Calculated properties

| formula | space group | system | theory | remark | result |
|---|---|---|---|---|---|
| La3YIr2 | C2/m | - | DFT-r2SCAN | - | EFG V_zz (Y) -3.41 ×10²¹ V/m²; asymmetry parameter of the electric field gradient at Y 0.23 |
| Sr2YFeO5 | No. 36 | at 600 K | r2SCAN+U | - | frequency at 50% cumulative lattice thermal conductivity 64 cm^-1; frequency at 90% cumulative lattice thermal conductivity 225 cm^-1 |
| monoclinic YNbO4 | - | interstitial Nb (Nb_{i}) | r2SCAN with HSE06 band edges | - | number of unpaired spins in charge state +5 0.00; number of unpaired spins in charge state +4 1; number of unpaired spins in charge state +3 0.00; number of unpaired spins in charge state +2 1; number of unpaired spins in charge state +1 0.00; number of unpaired spins in charge state 0 1 |
| Ba2ZrFeO6 | No. 225 | - | optB86b-vdW+SOC | - | net spin moment 0.20 μ_B/atom |
| Re7B3 | No. 186 | - | DFT-r2SCAN | - | resistivity × MFP, worst axis 16.7 ×10⁻¹⁶ Ω m² |
| BaTiTeO6 | No. 163 | - | DFT-r2SCAN | - | formation energy relative to the convex hull 0.0 meV atom⁻¹; cohesion energy 5.35 eV/atom; ρ_calc 4.98 g/cc; SOC-corrected formation energy -2.445 eV/atom |
| (NH4)2NaVF6 | No. 12 | - | r2SCAN+U | - | formation energy relative to the convex hull 0.0 meV atom⁻¹; ρ_calc 2.50 g/cc |
| RuPS | No. 14 | holes | r2SCAN+SOC | The undoped crystal's own electrons and holes change the coefficient by 10 μV/K or more up to 10¹⁸ per cm³ at 600 K and up to 10¹⁹ at 900 K, and the second set's often at heavier doping and lower temperature too. Those values hang on the gap, and on giving electrons and holes the same relaxation time. r2SCAN usually makes a gap too narrow. HSE06 gives these bands a gap of 1.23 eV | Seebeck coefficient at 900 K and a carrier concentration of 1e+18 cm⁻³ 131 μV/K; Seebeck coefficient at 900 K and a carrier concentration of 1e+19 cm⁻³ 376 μV/K; Seebeck coefficient at 900 K and a carrier concentration of 1e+20 cm⁻³ 340 μV/K; Seebeck coefficient at 900 K and a carrier concentration of 1e+21 cm⁻³ 174 μV/K |
| ZrSe3 | P21/m | F on Se's site, site 2e at 0.74 0.25 0.45, in the growth that favours it most | r2SCAN+rVV10 with HSE06 band edges | further charges may be stable | formation energy in the +1 charge state with the Fermi level at the valence band maximum 0.76 eV; formation energy in the 0 charge state with the Fermi level at the valence band maximum 1.76 eV |
| Tl2BeF4 | No. 62 | holes | r2SCAN+SOC | The holes are so heavy that they may hop rather than move in bands, which the calculation assumes | Seebeck coefficient at 300 K and a carrier concentration of 1e+18 cm⁻³ 796 μV/K; Seebeck coefficient at 300 K and a carrier concentration of 1e+19 cm⁻³ 597 μV/K; Seebeck coefficient at 300 K and a carrier concentration of 1e+20 cm⁻³ 399 μV/K; Seebeck coefficient at 300 K and a carrier concentration of 1e+21 cm⁻³ 200 μV/K |
| cubic Ta(100) grown on cubic Na(100) | - | - | r2SCAN+rVV10 | - | interface separation energy 1.08 J m-2; minimum atom–atom distance between film and substrate 3.33 Å; work function difference (Ta minus Na) 1.20 eV |
| BaCo2(PO4)2 | No. 14 | - | r2SCAN+U | - | compression modulus 65 GPa |
| cubic Au(100) grown on tetragonal NbP(001), fit 2 | - | - | r2SCAN+rVV10 | - | minimum atom–atom distance between film and substrate 2.67 Å |
| β-CeS2 | - | at 300 K | DFT-r2SCAN | - | κ_L along a in a single 100 nm grain 2.2 W/mK; lattice contribution to the thermal conductivity along b within one grain of size 100 nm 1.5 W/mK; κ_L along c in a single 100 nm grain 2.4 W/mK |
| Cm2PN4 | No. 62 | - | DFT-r2SCAN | - | resistivity × MFP, worst axis 51.5 ×10⁻¹⁶ Ω m²; spin polarisation of the current 100 % |
| Sr4Tc5O15 | No. 83 | - | DFT-r2SCAN | - | max. atomic moment 1.28 Bohr magnetons; spontaneous magnetization 0.00 T; Fermi-level spin polarization magnitude 0.00 %; lowest energy among non-FM spin configurations, referenced to FM -245 meV per magnetic atom |
| monoclinic InTaO4(110) grown on cubic Lu2O3(110) | - | - | r2SCAN+rVV10 | - | interface separation energy 2.79 J m-2; minimum atom–atom distance between film and substrate 1.98 Å; interface dipole 1.75 eV |
| ZrGeSb | P4/nmm | +2% uniaxial strain along [001] | r2SCAN+SOC | - | average DOS within approximately ±0.2 eV of the Fermi level 0.334 states/eV per atom; strain energy E_s 4.844 meV atom⁻¹; applied uniaxial stress (σ > 0 for tension) 3.606 GPa |
| Ge | - | interstitial H next to a S substitutional (H_{i}–S_{Ge}) | DFT-HSE06 | - | pairing energy (p-type limit, E_F = E_v, isolated defects minus complex) 1.05 eV; pairing energy (E_F = E_v + E_g/2, isolated defects minus complex) 1.71 eV; pairing energy (n-type limit, E_F = E_c, isolated defects minus complex) 1.19 eV; pairing energy (neutral defects, isolated defects minus complex) 1.71 eV |
| FeRhSbO6 | No. 163 | - | DFT-HSE06 | - | max abs(m) in Fe atomic spheres 4.12 Bohr magnetons; max abs(m) in Rh atomic spheres 0.57 Bohr magnetons; max abs(m) in O atomic spheres 0.12 Bohr magnetons |
| RbTi2Cl7 | No. 11 | - | r2SCAN+U+rVV10 | - | theoretical E_g 1.88 eV |
| CdI | No. 164 | - | DFT-HSE06 | - | theoretical electronic band gap of a single layer 3.12 eV |
| Y4RuRh2 | I4/mmm | - | DFT-r2SCAN | - | Y 4d partial density of states at the Fermi level per eV per Y atom 0.49; Ru 4d partial density of states at the Fermi level per eV per Ru atom 0.35; Rh 4d partial density of states at the Fermi level per eV per Rh atom 0.33 |
| BeCd3Se2Te2 | Pmm2 | - | DFT-PBEsol | - | hole effective mass (harmonic mean over directions) 0.177 m₀; median ħω of optical transitions 4.535 eV |
| Fe2Ta4O13 | No. 15 | - | DFT-r2SCAN | - | formation energy from the elements -2.68 eV/atom |
| PbAcO | P4/nmm | - | r2SCAN+rVV10 | - | mean atomic volume 25.9 A^3/atom |
| HfIr4Al3 | P4/mmm | - | HISS | - | theoretical E_g 0.00 eV |
| Sc6Ga2O(110) | No. 225 | outermost layer half a plane of Sc, subsurface Sc2Ga2O | DFT-r2SCAN | - | E_surf 1.29 J m-2 |
| MgNiTi4N6(10-3) | No. 11 | - | DFT-r2SCAN | - | E_surf 1.40 J m-2 |
| BaCdO2 | No. 129 | - | DFT-PBEsol | - | strong optical absorption onset E_onset at 10 μm⁻¹ 2.786 eV; power reflection coefficient at 589 nm 18.96 %; n at 589 nm 2.521; optical constant k at λ = 589 nm 0.212; n at 193 nm 1.905; optical constant k at λ = 193 nm 1.341 |
| MgNi2Al | No. 123 | on the lattice of MgPt2Al | DFT-PBEsol | - | product of resistivity and electron mean free path in the ab plane 9.042 10⁻¹⁶ Ω m²; ρλ product along [001] 11.04 10⁻¹⁶ Ω m² |
| gamma-Li2BeSiO4 | - | holes | r2SCAN+SOC | - | Seebeck coefficient at 300 K and a carrier concentration of 1e+18 cm⁻³ 620 μV/K; Seebeck coefficient at 300 K and a carrier concentration of 1e+19 cm⁻³ 423 μV/K; Seebeck coefficient at 300 K and a carrier concentration of 1e+20 cm⁻³ 235 μV/K; Seebeck coefficient at 300 K and a carrier concentration of 1e+21 cm⁻³ 116 μV/K |